{"formula": "NbVNiIr", "sg": "Pmmm", "xc": "r²SCAN", "Vzz at the Nb nucleus [×10²¹ V/m²]": 2.21, "Nb-site field-gradient asymmetry parameter": 0.60, "magnitude of e²qQ/h at the Nb site [MHz]": 17.1, "highest nuclear quadrupole resonance frequency of niobium [MHz]": 2.76, "Vzz at the V nucleus [×10²¹ V/m²]": -1.08}
{"formula": "FrPbAs", "sg": "R3m", "xc": "r2SCAN+rVV10", "Vzz at the Fr nucleus [×10²¹ V/m²]": -22.3, "Fr-site field-gradient asymmetry parameter": 0.00, "Vzz at the Pb nucleus [×10²¹ V/m²]": -21.5, "Pb-site field-gradient asymmetry parameter": 0.00, "Vzz at the As nucleus [×10²¹ V/m²]": -8.31, "As-site field-gradient asymmetry parameter": 0.00}
{"formula": "MnV3Se6", "sg": "R3", "xc": "r²SCAN", "Vzz at the Mn nucleus [×10²¹ V/m²]": 0.66, "Mn-site field-gradient asymmetry parameter": 0.00, "magnitude of e²qQ/h at the Mn site [MHz]": 5.29, "highest nuclear quadrupole resonance frequency of manganese [MHz]": 1.59}
{"formula": "Sc3CrGa3Ge2", "sg": "P-62m", "xc": "r²SCAN", "Vzz at the Sc nucleus [×10²¹ V/m²]": -1.04, "Sc-site field-gradient asymmetry parameter": 0.39, "magnitude of e²qQ/h at the Sc site [MHz]": 5.54, "highest nuclear quadrupole resonance frequency of scandium [MHz]": 1.17, "Vzz at the Cr nucleus [×10²¹ V/m²]": -2.08, "Cr-site field-gradient asymmetry parameter": 0.05}
{"formula": "ScSe2", "sg": "C2/m", "xc": "r²SCAN", "Vzz at the Sc nucleus [×10²¹ V/m²]": -1.60, "Sc-site field-gradient asymmetry parameter": 0.44, "magnitude of e²qQ/h at the Sc site [MHz]": 8.53, "highest nuclear quadrupole resonance frequency of scandium [MHz]": 1.79}
{"formula": "Rb2NbSe2S", "sg": "C2/m", "xc": "r2SCAN+rVV10", "Vzz at the Nb nucleus [×10²¹ V/m²]": -9.16, "Nb-site field-gradient asymmetry parameter": 0.82, "magnitude of e²qQ/h at the Nb site [MHz]": 70.8, "highest nuclear quadrupole resonance frequency of niobium [MHz]": 11.1, "Vzz at the S nucleus [×10²¹ V/m²]": -2.26, "S-site field-gradient asymmetry parameter": 0.23}
{"formula": "KGaCl4", "sg": "Pnna", "xc": "r2SCAN+rVV10", "Vzz at the K nucleus [×10²¹ V/m²]": 0.44, "K-site field-gradient asymmetry parameter": 0.86, "magnitude of e²qQ/h at the K site [MHz]": 0.647, "highest nuclear quadrupole resonance frequency of potassium [MHz]": 0.361, "Vzz at the Ga nucleus [×10²¹ V/m²]": -1.40, "Ga-site field-gradient asymmetry parameter": 0.50}
{"formula": "YCuW2O8", "sg": "P2/c", "xc": "r²SCAN", "Vzz at the W nucleus [×10²¹ V/m²]": 22.2, "W-site field-gradient asymmetry parameter": 0.89}
{"formula": "Ba5LaPd4", "sg": "C2/m", "xc": "r²SCAN", "Vzz at the La nucleus [×10²¹ V/m²]": 2.56, "La-site field-gradient asymmetry parameter": 0.65, "magnitude of e²qQ/h at the La site [MHz]": 12.8, "highest nuclear quadrupole resonance frequency of lanthanum [MHz]": 2.61}
{"formula": "YIn2Al", "sg": "P4/mmm", "xc": "r²SCAN", "Vzz at the Y nucleus [×10²¹ V/m²]": 0.58, "Y-site field-gradient asymmetry parameter": 0.00, "Vzz at the In nucleus [×10²¹ V/m²]": 11.2, "In-site field-gradient asymmetry parameter": 0.12, "magnitude of e²qQ/h at the In site [MHz]": 210, "highest nuclear quadrupole resonance frequency of indium [MHz]": 34.9}
{"formula": "Li2AgPtCl8", "sg": "P-1", "xc": "r²SCAN", "Vzz at the Li nucleus [×10²¹ V/m²]": 0.068, "Li-site field-gradient asymmetry parameter": 0.35, "magnitude of e²qQ/h at the Li site [MHz]": 0.065, "highest nuclear quadrupole resonance frequency of lithium [MHz]": 0.033, "Vzz at the Ag nucleus [×10²¹ V/m²]": -3.31, "Ag-site field-gradient asymmetry parameter": 0.11}
{"formula": "Ti2NiPt", "sg": "Pmmn", "xc": "r²SCAN", "Vzz at the Ni nucleus [×10²¹ V/m²]": 2.33, "Ni-site field-gradient asymmetry parameter": 0.43, "magnitude of e²qQ/h at the Ni site [MHz]": 9.13, "highest nuclear quadrupole resonance frequency of nickel [MHz]": 4.70}